DFT results

* HoScO3 (holmium scandate) (Pnma): r2SCAN (remark: 4f moments left out) net moment 0.00 μB/formula unit
* V2C (divanadium carbide) (P-3m1): r2SCAN net moment 0.00 μB/formula unit
* Sr3La2Sn3 (P63/mcm): r2SCAN net moment 0.00 μB/formula unit
* GaCrF6 (R-3): r2SCAN+U net moment 3.00 μB/formula unit